Computed values

Ga6InP7 (space group Imm2), +2.4% (001) biaxial strain
functional: r2SCAN
static dielectric constant: 12

MgCaSrSbP (space group Cmc21)
functional: r²SCAN and r²SCAN+rVV10
static dielectric constant: 14

ordered GeSe0.25S0.75 (space group P-1)
functional: r²SCAN and r²SCAN+rVV10
static dielectric constant: 18

AlAgO2 (space group P63/mmc)
functional: PBEsol+D3(BJ)
static dielectric constant: 11

wulfenite (MoPbO4) (space group I41/a)
functional: HSE06+D3
remark: D3 may have made this false
static dielectric constant: 26
measured: static permittivity = 40.6 (along c, 297.5 K)

Y2SeS2 (space group Immm)
functional: r²SCAN and r²SCAN+rVV10
static dielectric constant: 13

Ag(O2)F (space group C2221)
functional: r²SCAN and HSE06
static dielectric constant: 8

ZrBaO3 (space group I4/mcm)
functional: AM05
static dielectric constant: 61
measured: ZrBaO3 (cubic perovskite, Pm-3m): static permittivity = 43

AgTiF5 (space group Immm)
functional: r2SCAN
remark: has imaginary modes
static dielectric constant: 17

Ba3Ge2B6O16 (space group P-1)
functional: r2SCAN
static dielectric constant: 9

La4S2TeSeH4 (space group C2/m), +1.5% biaxial strain in (010), no Poisson relaxation
functional: PBEsol
static dielectric constant: 16

Ta6Ba3Si4O26 (space group P-62m)
functional: r2SCAN
static dielectric constant: 55